Al<sub>4</sub>ScAs<sub>5</sub> (I-4, tetragonal) was studied in DFT (PBEsol), where its frequency of the lowest Γ-point optical mode (negative values denote imaginary frequencies) equals 86.94 cm^-1, its orientationally averaged electronic relative permittivity ε<sub>r</sub>,∞ equals 9.854, its directionally averaged long-wavelength refractive index equals 3.139 and its birefringence (n<sub>e</sub> − n<sub>o</sub>) equals 0.002.
GaInS<sub>2</sub>Se (Cmc2<sub>1</sub>, orthorhombic) was studied in SevenNet-0+D3(BJ) (machine-learned potential), where its frequency of the lowest Γ-point optical mode (negative values denote imaginary frequencies) equals 28.65 cm^-1.
PbGe4SeTe4 (I4/mmm) was studied in PET-MAD-S 1.6 (machine-learned potential), where its frequency of the lowest Γ-point optical mode (negative values denote imaginary frequencies) equals -104.2 cm^-1.
Within PET-OMat-S (machine-learned potential), Y2CoPtC (P4/mmm) is found to have a frequency of the lowest Γ-point optical mode (negative values denote imaginary frequencies) of 35.36 cm^-1.
Pd<sub>3</sub>Mo (Pmmn, orthorhombic) was studied in HSE06 hybrid DFT, where its frequency of the lowest Γ-point optical mode (negative values denote imaginary frequencies) equals 102.5 cm^-1.
ZnCu<sub>2</sub>SiSSe<sub>3</sub> (Cm, monoclinic) ((001) in-plane biaxial strain of +0.8%) was studied in r2SCAN meta-GGA, where its frequency of the lowest Γ-point optical mode (negative values denote imaginary frequencies) equals 68.31 cm^-1.
Within PET-OMat-S (machine-learned potential), Cd<sub>4</sub>BeS<sub>2</sub>Se<sub>3</sub> (R3m, rhombohedral) is found to have a frequency of the lowest Γ-point optical mode (negative values denote imaginary frequencies) of 25.24 cm^-1.
ordered In<sub>0.75</sub>Ga<sub>0.25</sub>Se (Cm, monoclinic) was studied in PET-OMAD-S+D3(BJ) (machine-learned potential), where its frequency of the lowest Γ-point optical mode (negative values denote imaginary frequencies) equals 21.41 cm^-1.
Within PET-OMAD-S (machine-learned potential), ordered La<sub>2</sub>S<sub>0.5</sub>Se<sub>2.5</sub> (Immm, orthorhombic) is found to have a frequency of the lowest Γ-point optical mode (negative values denote imaginary frequencies) of -30.01 cm^-1.
NiV<sub>5</sub> (P2/m, monoclinic) ((001) in-plane biaxial strain of +1.5%) was studied in MEAM (force field), where its frequency of the lowest Γ-point optical mode (negative values denote imaginary frequencies) equals 111.7 cm^-1.
Within r2SCAN meta-GGA, epsilon1-copper germanide (-1% axial strain in the [001] direction) is found to have a frequency of the lowest Γ-point optical mode (negative values denote imaginary frequencies) of 107.0 cm^-1.
Within r2SCAN meta-GGA, Zn4S3Se (P-4m2) (at 16 GPa) is found to have a frequency of the lowest Γ-point optical mode (negative values denote imaginary frequencies) of 50.35 cm^-1, an orientationally averaged electronic relative permittivity ε<sub>r</sub>,∞ of 5.744, a directionally averaged long-wavelength refractive index of 2.397 and a birefringence (n<sub>e</sub> − n<sub>o</sub>) of -0.003.
Within DFT (PBEsol), Cu<sub>3</sub>ScP<sub>2</sub> (P-3m1, trigonal) is found to have a frequency of the lowest Γ-point optical mode (negative values denote imaginary frequencies) of 75.62 cm^-1.
LaYO3 (P3m1) (-2.25% biaxial strain in the (0001) plane) was studied in r2SCAN meta-GGA, where its frequency of the lowest Γ-point optical mode (negative values denote imaginary frequencies) equals 119.5 cm^-1, its Tr(κ<sub>L</sub>)/3 at 300 K equals 5.460 W/m-K, its κ<sub>L</sub> perpendicular to c at 300 K equals 5.505 W/m-K, its κ<sub>L</sub> along the c axis at 300 K equals 5.371 W/m-K and its lattice thermal conductivity (κ<sub>xx</sub> + κ<sub>yy</sub> + κ<sub>zz</sub>)/3 at 300 K with one isotope per element equals 5.462 W/m-K.
NbCrC<sub>2</sub> (Pmm2, orthorhombic) was studied in HSE06 hybrid DFT, where its frequency of the lowest Γ-point optical mode (negative values denote imaginary frequencies) equals 213.8 cm^-1.
Within PET-OMat-S+D3(BJ) (machine-learned potential), SnAg<sub>2</sub>BaS<sub>2</sub>Se<sub>2</sub> (C2, monoclinic) is found to have a frequency of the lowest Γ-point optical mode (negative values denote imaginary frequencies) of 40.78 cm^-1.